First-principles data

ZnAgCa2 (P21/m, monoclinic) by r²SCAN → T_vis of a 10 nm film 46 %, hyperbolic bandwidth 0.00 eV, mean imaginary part of the interband dielectric function from 800 to 2500 nm 30